Simulation summary

With r2SCAN+rVV10, we obtain for CdInPSe in R3m, rhombohedral a bulk modulus at 300 K of 61 GPa, a heat capacity at constant pressure at 300 K of 93.6 J/(mol K) and a specific heat at 300 K of 0.277 J/(g K).

Calculations on Mg₄In₂Ga₅ in P2/m, monoclinic with r2SCAN meta-GGA yield an energy above hull of 66 meV/atom, a cohesive energy of 2.43 eV/atom, a states at Fermi level of 0.36 per eV per atom, an unenhanced Sommerfeld coefficient of 9.5 mJ/(mol K²) and a density of 5.11 g/cm³.

Calculations on Mg₂ZnAs₂ in P3m1, trigonal (element: Mg) with r2SCAN+rVV10, harmonic, at constant volume yield a harmonic heat capacity at 298 K by r2SCAN of 116.5 J/(mol K).

Calculations on BaAu₃In₂ in Cmcm, orthorhombic with r2SCAN meta-GGA yield an energy above hull of 29 meV/atom, a cohesive energy of 3.42 eV/atom, a states at Fermi level of 0.48 per eV per atom, an unenhanced Sommerfeld coefficient of 6.84 mJ/(mol K²), a density of 10.51 g/cm³ and a formation energy with spin-orbit coupling of -0.577 eV/atom.

Calculations on PtCo₄ in I4/m, tetragonal with PBEsol+DMFT yield an electronic heat capacity coefficient γ of 67.65 mJ/(mol K²).

With r2SCAN+rVV10, we obtain for Ba₂Au₄GeSb₃ in P-4m2, tetragonal an energy above hull of 15 meV/atom, a cohesive energy of 3.85 eV/atom, a states at Fermi level of 0.31 per eV per atom, an unenhanced Sommerfeld coefficient of 7.3 mJ/(mol K²), a density of 9.83 g/cm³ and a formation energy with spin-orbit coupling of -0.643 eV/atom.

Calculations on YAl₂Ge in P4/mmm, tetragonal with r2SCAN meta-GGA yield an energy above hull of 133 meV/atom, a cohesive energy of 4.21 eV/atom, a states at Fermi level of 0.33 per eV per atom, an unenhanced Sommerfeld coefficient of 3.16 mJ/(mol K²) and a density of 4.61 g/cm³.

Calculations on InBi in F-43m, cubic with r2SCAN+rVV10 yield an energy above hull of 0.0 meV/atom, a cohesive energy of 2.64 eV/atom, a states at Fermi level of 0.02 per eV per atom, an unenhanced Sommerfeld coefficient of 0.10 mJ/(mol K²), a density of 7.11 g/cm³ and a formation energy with spin-orbit coupling of -0.033 eV/atom.

Calculations on BaAg₂SiSeS₃ in P1, triclinic with r2SCAN meta-GGA yield a vibrational entropy (50 K) of 59.2 J/(mol K), a vibrational entropy (100 K) of 130.4 J/(mol K), a vibrational entropy (200 K) of 232.8 J/(mol K), a vibrational entropy (298 K) of 303.2 J/(mol K), a vibrational entropy (600 K) of 435.2 J/(mol K) and a vibrational entropy (1000 K) of 536.0 J/(mol K).

Calculations on AuNi₂In₂ in I4mm, tetragonal with PBEsol+DMFT yield an electronic heat capacity coefficient γ of 15.020 mJ/(mol K²).

With PBEsol+DMFT, we obtain for TaNiAs in P6₃/mmc, hexagonal an electronic heat capacity coefficient γ of 3.192 mJ/(mol K²).

Calculations on Ti₅Ge₃O in P6₃/mcm, hexagonal with r2SCAN meta-GGA yield an isochoric heat capacity (50 K) of 27.0 J/(mol K), an isochoric heat capacity (100 K) of 99.0 J/(mol K), an isochoric heat capacity (200 K) of 174.6 J/(mol K), an isochoric heat capacity (298 K) of 198.9 J/(mol K), an isochoric heat capacity (600 K) of 217.8 J/(mol K) and an isochoric heat capacity (1000 K) of 222.3 J/(mol K).

With r2SCAN meta-GGA, we obtain for MgCd₂Se₃ in P-3m1, trigonal an entropy at 298.15 K of 248.82 J/(mol K).

With r2SCAN meta-GGA, we obtain for Au₅Zn₄Bi in P4/mmm, tetragonal an energy above hull of 59 meV/atom, a cohesive energy of 2.66 eV/atom, a states at Fermi level of 0.25 per eV per atom, an unenhanced Sommerfeld coefficient of 5.9 mJ/(mol K²), a density of 13.92 g/cm³ and a formation energy with spin-orbit coupling of -0.128 eV/atom.

Calculations on Ti5NbPt2 in P-4m2 with r2SCAN meta-GGA yield an energy above hull of 0.0 meV/atom, a cohesive energy of 5.83 eV/atom, a states at Fermi level of 0.67 per eV per atom, an unenhanced Sommerfeld coefficient of 12.64 mJ/(mol K²), a density of 9.29 g/cm³ and a formation energy with spin-orbit coupling of -0.684 eV/atom.

With r2SCAN meta-GGA, we obtain for BaCaS₂ in R-3m, rhombohedral an entropy at 298.15 K of 135.08 J/(mol K).

Calculations on Ti₈CuAg₃ in P4/mmm, tetragonal with r2SCAN meta-GGA yield an energy above hull of 0.0 meV/atom, a cohesive energy of 4.23 eV/atom, a states at Fermi level of 0.55 per eV per atom, an unenhanced Sommerfeld coefficient of 15.5 mJ/(mol K²) and a density of 6.42 g/cm³.

Calculations on Mn₄IrPdNi₂ in Cmmm, orthorhombic (at a pressure of 10 GPa) with PBEsol+DMFT yield an electronic heat capacity coefficient γ of 86.40 mJ/(mol K²).

With PET-MAD, harmonic, on a structure that the potential relaxed and DFT didn't, we obtain for Ba₂GaSe₃ in P2₁/m, monoclinic a ratio of the lowest phonon gap's upper edge to its lower (1 if there is no gap) by a learned potential of 1.03, a zero-point energy by a learned potential of 21.1 meV per atom and a vibrational entropy at 298 K by a learned potential of 263.4 J/(mol K).

Calculations on Li4Y3US8 in R-3m with r2SCAN meta-GGA yield an energy above hull of 20 meV/atom, a cohesive energy of 5.00 eV/atom, a states at Fermi level of 0.05 per eV per atom, an unenhanced Sommerfeld coefficient of 1.8 mJ/(mol K²), a density of 3.95 g/cm³ and a formation energy with spin-orbit coupling of -2.012 eV/atom.

With r2SCAN meta-GGA, we obtain for La₂NiPd₃Ga₂ in P3m1, trigonal an energy above hull of 46 meV/atom, a cohesive energy of 4.57 eV/atom, a states at Fermi level of 0.54 per eV per atom, an unenhanced Sommerfeld coefficient of 10.08 mJ/(mol K²) and a density of 8.22 g/cm³.

With r2SCAN meta-GGA, we obtain for SmRhSn in P-62m, hexagonal (remark: 4f levels left out) an energy above hull of 0.0 meV/atom, a states at Fermi level of 0.80 per eV per atom, an unenhanced Sommerfeld coefficient of 5.67 mJ/(mol K²), a density of 9.50 g/cm³ and a formation energy with spin-orbit coupling of -0.938 eV/atom.

Calculations on La2Pd4AlSn in P-3m1 with r2SCAN meta-GGA yield an energy above hull of 61 meV/atom, a cohesive energy of 4.76 eV/atom, a states at Fermi level of 0.59 per eV per atom, an unenhanced Sommerfeld coefficient of 11.12 mJ/(mol K²), a density of 8.19 g/cm³ and a formation energy with spin-orbit coupling of -0.871 eV/atom.

Calculations on K₃CaNp₂O₉ in P-3m1, trigonal with r2SCAN meta-GGA yield an energy above hull of 49 meV/atom, a cohesive energy of 5.35 eV/atom, a states at Fermi level of 0.74 per eV per atom, an unenhanced Sommerfeld coefficient of 26.4 mJ/(mol K²), a density of 5.52 g/cm³ and a formation energy with spin-orbit coupling of -2.797 eV/atom.

Calculations on VMn₁₁Ga₂Al₂ in R-3m, rhombohedral with r2SCAN meta-GGA yield an energy above hull of 18 meV/atom, a cohesive energy of 3.52 eV/atom, a states at Fermi level of 0.61 per eV per atom, an unenhanced Sommerfeld coefficient of 22.9 mJ/(mol K²) and a density of 6.09 g/cm³.

Calculations on Mg₂NiZn₃ in R-3m, rhombohedral with r2SCAN meta-GGA yield an energy above hull of 0.0 meV/atom, a cohesive energy of 2.33 eV/atom, a states at Fermi level of 0.29 per eV per atom, an unenhanced Sommerfeld coefficient of 4.14 mJ/(mol K²) and a density of 5.62 g/cm³.

Calculations on rock-salt YSb with PET-OMAD-S (machine-learned potential) yield a mean linear thermal expansion coefficient at 300 K of 9.617 10⁻⁶/K, a mean Grüneisen parameter at 300 K of 1.354, a heat capacity at constant pressure at 300 K of 48.88 J/(mol K) and an entropy at 298.15 K of 79.64 J/(mol K).

Calculations on Mg₂Cu in Fddd, orthorhombic with r2SCAN meta-GGA yield an energy above hull of 0.0 meV/atom, a cohesive energy of 2.53 eV/atom, a states at Fermi level of 0.28 per eV per atom, an unenhanced Sommerfeld coefficient of 1.98 mJ/(mol K²) and a density of 3.50 g/cm³.

With r2SCAN meta-GGA, we obtain for Ca6AuIn3 in P21/m an energy above hull of 38 meV/atom, a cohesive energy of 2.86 eV/atom, a states at Fermi level of 0.35 per eV per atom, an unenhanced Sommerfeld coefficient of 8.3 mJ/(mol K²), a density of 4.45 g/cm³ and a formation energy with spin-orbit coupling of -0.550 eV/atom.

Calculations on Sc₂S₃ in C2/m, monoclinic with r2SCAN meta-GGA yield an isochoric heat capacity (50 K) of 17.0 J/(mol K), an isochoric heat capacity (100 K) of 57.0 J/(mol K), an isochoric heat capacity (200 K) of 98.5 J/(mol K), an isochoric heat capacity (298 K) of 111.5 J/(mol K), an isochoric heat capacity (600 K) of 121.5 J/(mol K) and an isochoric heat capacity (1000 K) of 123.5 J/(mol K).

With r2SCAN meta-GGA, we obtain for YRuIrGe2 in I-4m2 an energy above hull of 0.0 meV/atom, a cohesive energy of 5.86 eV/atom, a states at Fermi level of 0.33 per eV per atom, an unenhanced Sommerfeld coefficient of 3.90 mJ/(mol K²), a density of 9.97 g/cm³ and a formation energy with spin-orbit coupling of -0.795 eV/atom.

With r2SCAN+rVV10, we obtain for (Ta₂O₅)₀.₆₆₇(TiO₂)₀.₃₃₃ glass (remark: a learned potential made the glass) a vibrational entropy at 300 K of 2.38 k_B per atom and a zero-point energy of 72.4 meV/atom.